Computed values

Crystal; Space group; Case; Functional; Remark; Result
Sc4Pt2AgZn (11-20); R-3m; 7.0 Å film; HSE06; doubtful: it includes the strain energy of another functional's geometry; surface energy σ 1.28 J/m2
ordered Zr0.75Ti0.25Se2; Immm; -; HSE06; -; calculated E_gap 0.47 eV
eta-phase Ti4Fe2O; -; -; r2SCAN; -; "relative change in magnetic moment per unit volumetric strain, (dM/M)/(dV/V) 2.54; bulk modulus −V(∂P/∂V) 159 GPa"
monolayer yttrium oxyiodide stacked on monolayer MoSeTe; -; -; r2SCAN+rVV10 with HSE06 band edges; this method failed a lab check: barrier for holes; valence band offset of MoSeTe with respect to YOI 1.90 eV
K2BaPtO4; I-4m2; -; r2SCAN; -; formation energy -1.58 eV atom⁻¹
LaCoCuGa2; P4/nmm; -; r2SCAN; -; net spin moment 0.00 μB/atom
CaGe4O9; C2; neutral O vacancy, O-rich; r2SCAN; -; E_form 3.56 eV
Cu2GaCrO4; P-3m1; at 600 K; r2SCAN+U; -; "lattice thermal conductivity κL 16 W/mK; lattice contribution to thermal conductivity in the isotopically pure limit 16 W/mK; lattice thermal conductivity κL for 100 nm grains 9.5 W/mK; thermal diffusivity of the lattice 4.6 mm²/s; CV 3.51 MJ/(m³ K); heat-capacity-weighted anharmonic linewidth (% of frequency) 3.1"
monoclinic Cu6Sn5; -; interstitial Cu diffusion, path: the easiest that leads in all three directions; r2SCAN on a learned potential's paths; -; migration energy for three-dimensional diffusion 1.45 eV
Sr2Zn3Al5; Ibam; -; r2SCAN; -; "CIELAB lightness L* 79; redness (a*) 3; b* (CIELAB color) -1; CIELAB chroma 3"
TaVO5 (11-2); P21/c; top layer 2 O, then a half layer of O and 2 V; r2SCAN; -; surface energy σ 0.74 J/m2
Ba2WN3; P-1; -; r2SCAN; -; "highest phonon frequency ω_max 887 cm^-1; zone-center wavenumber νLO of the highest longitudinal mode 882 cm^-1; average phonon frequency ⟨ω⟩ 281 cm^-1; TD derived from the average phonon frequency 540 K; maximum phonon gap width Δω_max 133 cm^-1; phonon zero-point energy EZP 52.3 meV/atom"